First-principles data

We ran r2SCAN meta-GGA on CuF6HgSr (C2) and found that its total magnetic moment per atom is 0.11 μB per atom.
When a neutral Zn vacancy defect (next to 12 Zn) in AlZn7 (Fm-3m) (supercell of 32 atoms) is calculated with r2SCAN meta-GGA, the DOS within ~0.4 eV of EF is 0.283 states/eV per atom.
We ran DFT (PBEsol) on Ni2Pd7SbSn2 (P-3m1) (at p = 8 GPa) and found that its V/N is 14.6 Å3/atom.
When cementite-type CCr3 is calculated with r2SCAN meta-GGA, the Cr 3d electron count per atom (filled states) is 5.1, the mean energy of the filled chromium 3d states measured from the Fermi level is -2.44 eV, the C 2p electron count per atom (filled states) is 3.3 and the mean energy of the filled carbon 2p states measured from the Fermi level is -5.20 eV.
When Ca2MnN3 (C2/c) is calculated with r2SCAN meta-GGA, the Mn 3d electron count per atom (filled states) is 5.1, the occupied Mn 3d band center relative to the valence band maximum is -4.09 eV, the N 2p electron count per atom (filled states) is 4.4 and the occupied N 2p band center relative to the valence band maximum is -3.37 eV.
We ran HSE06 hybrid DFT on BeZnSe2 (Cm) (+0.8% uniaxial strain along [010]) and found that its calculated smallest direct gap is 3.486 eV, its strain-induced change in total energy is 0.375 meV/atom and its longitudinal stress in uniaxial tension (+) or compression (−) is 0.816 GPa.
We ran r2SCAN meta-GGA on MnSc4Zn3 (P4/mmm) and found that its B0 is 77 GPa.
We ran DFT (PBEsol) on AsNOTh2 (P3m1) (+1.5% (0001) biaxial strain, out-of-plane dimension fixed) and found that its lowest zone-center optical phonon frequency (negative if imaginary) is 88.78 cm⁻¹.
We ran r2SCAN+rVV10 on AsScSe3 (Pnma) and found that its total magnetic moment per atom is 0.00 μB per atom.
We ran MACE-MPA-0 (machine-learned potential) on NbO6ScSr2 (Fm-3m) and found that its B0 is 145 GPa.
We ran r2SCAN meta-GGA on Ni7Ti2 (C2/m) and found that its ΔEf is -0.33 eV per atom.
When ZrTi2O (Cmmm) is calculated with r2SCAN meta-GGA, the magnitude of e²qQ/h at the Ti site is 13.6 MHz, the highest ν_NQR(Ti) is 2.86 MHz, the electric field gradient Vzz at O is -0.25 ×10²¹ V/m², the η of the EFG at O is 0.53, the magnitude of e²qQ/h at the O site is 0.152 MHz and the highest ν_NQR(O) is 0.044 MHz.
We ran r2SCAN meta-GGA on antifluorite potassium oxide and found that its elastic modulus c11 is 67.5 GPa, its elastic modulus c12 is 15.0 GPa and its elastic modulus c44 is 9.9 GPa.
When AuPd2Se3 (P-3m1) is calculated with HSE06 hybrid DFT, the calculated band gap with SOC is 0.00 eV.
When CaBi2ScO6 (R3) is calculated with r2SCAN shifted to the HSE06 gap, the refractive index at 589 nm (E ⊥ c) is 2.52 and the RI at 589 nm (along c) is 2.22.
When Pd5Pt5Cu2 (C2/m) is calculated with r2SCAN meta-GGA, the bare plasma frequency ωpl is 4.64 eV, the rms band velocity at the Fermi level is 3.18 ×10⁵ m/s, the ρλ is 8.70 ×10⁻¹⁶ Ω m², the plasma frequency along the direction where it is lowest is 3.87 eV, the largest intraband plasma frequency is 4.99 eV and the ρλ product along the best axis is 7.79 ×10⁻¹⁶ Ω m².